DFT results

[r²SCAN+rVV10] NbF4 in I4/mmm: magnetic moment per formula unit = 0.00 μB
[r²SCAN+rVV10] NbMo4B2As in I4/mcm: magnetic moment per formula unit = 0.00 μB
[r²SCAN] PtPuGe in Imm2, No. 44: magnetic moment per formula unit = 0.00 μB
[vdW-DF-cx] Co8W2NbTi in P3m1, No. 156 (remark: another spin order may be lower): magnetic moment per formula unit = 1.21 μB
[r²SCAN] HfTi2Sn3B2O9N2 in P312: magnetic moment per formula unit = 0.00 μB
[r²SCAN] Lu2B4O9 in C2, No. 5: magnetic moment per formula unit = 0.00 μB
[r²SCAN] GaZr5Sb3 in P63/mcm, No. 193: magnetic moment per formula unit = 0.00 μB
[r²SCAN] L12 SnPd3: magnetic moment per formula unit = 0.00 μB